Simulation summary

hybrid DFT (HSE06) gives a complex of a B atom occupying a Si lattice site and a Ga atom occupying a Si lattice site (B_Si–Ga_Si) in quartz (silicon dioxide) [P3₂21, #154] (remark: the host may rearrange around B_Si–Ga_Si(0)) a binding energy (positive if they attract) (B_Si(0) + Ga_Si(0) → B_Si–Ga_Si(0)) of 1.34 eV.